DFT-HSE06 run on FeSbO4 (#119) finished: maximum absolute site-projected moment within Fe spheres = 4.02 μ_B
DFT-HSE06 run on HgCoBr4 (#112) finished: maximum absolute site-projected moment within Co spheres = 2.62 μ_B
DFT-HSE06 run on quadruple perovskite NaMn7O12 (#204) finished: maximum absolute site-projected moment within Mn spheres = 3.40 μ_B
DFT-HSE06 run on Cs2PtPa3O12 (#166) finished: maximum absolute site-projected moment within Pt spheres = 0.89 μ_B, maximum absolute site-projected moment within O spheres = 0.24 μ_B
DFT-HSE06 run on KLiFe2Br8 (#147) finished: maximum absolute site-projected moment within Fe spheres = 3.92 μ_B, maximum absolute site-projected moment within Br spheres = 0.15 μ_B
DFT-HSE06 run on Hf3TeCl7 (#8) finished: maximum absolute site-projected moment within Hf spheres = 0.22 μ_B
DFT-HSE06 run on Sr2CuO2IBr (#107) finished: maximum absolute site-projected moment within Cu spheres = 0.67 μ_B
DFT-HSE06 run on MnPtHfO6 (#102) finished: maximum absolute site-projected moment within Mn spheres = 2.65 μ_B
DFT-HSE06 run on AuGa4S7 (Pmn21) finished: maximum absolute site-projected moment within Au spheres = 0.20 μ_B, maximum absolute site-projected moment within S spheres = 0.14 μ_B
DFT-HSE06 run on MnRhSnO6 (#102) finished: maximum absolute site-projected moment within Mn spheres = 2.66 μ_B, maximum absolute site-projected moment within Rh spheres = 0.56 μ_B, maximum absolute site-projected moment within O spheres = 0.11 μ_B
DFT-HSE06 run on CuCo2Fe3(PO4)6 (#146) finished: maximum absolute site-projected moment within Fe spheres = 4.00 μ_B, maximum absolute site-projected moment within Co spheres = 3.17 μ_B, maximum absolute site-projected moment within Cu spheres = 1.18 μ_B
DFT-HSE06 run on MnSO3 (P21/c) finished: maximum absolute site-projected moment within Mn spheres = 4.28 μ_B
DFT-HSE06 run on Ba4Mn3TiO12 (#166) finished: maximum absolute site-projected moment within Mn spheres = 2.62 μ_B
DFT-HSE06 run on 1T-LiTiS2 (#164) finished: maximum absolute site-projected moment within Ti spheres = 0.77 μ_B
DFT-HSE06 run on NiBr2 (#166) finished: maximum absolute site-projected moment within Ni spheres = 1.64 μ_B, maximum absolute site-projected moment within Br spheres = 0.14 μ_B; vs experiment: ordered moment = 2 μB (CdCl2 type, for Ni)
DFT-HSE06 run on K4VF6 (#167) finished: maximum absolute site-projected moment within V spheres = 2.28 μ_B
DFT-HSE06 run on CsCr2ThO8 (#2) finished: maximum absolute site-projected moment within Cr spheres = 0.75 μ_B
DFT-HSE06 run on Rb2Mg3ScF12 (#166) finished: maximum absolute site-projected moment within F spheres = 0.16 μ_B
DFT-HSE06 run on In2CrBr4 (I4/mmm) finished: maximum absolute site-projected moment within Cr spheres = 3.59 μ_B
DFT-HSE06 run on IrBrCl6 (#15) finished: maximum absolute site-projected moment within Ir spheres = 0.90 μ_B, maximum absolute site-projected moment within Cl spheres = 0.15 μ_B
DFT-HSE06 run on YZrS (#129) finished: maximum absolute site-projected moment within Zr spheres = 0.37 μ_B
DFT-HSE06 run on Ca2Cr(PO4)2·2H2O (#2) finished: maximum absolute site-projected moment within Cr spheres = 3.14 μ_B
DFT-HSE06 run on Co3Cr4(PO4)6 (#2) finished: maximum absolute site-projected moment within Co spheres = 2.63 μ_B, maximum absolute site-projected moment within Cr spheres = 2.40 μ_B
DFT-HSE06 run on YNiRhSi2 (#119) finished: maximum absolute site-projected moment within Ni spheres = 0.60 μ_B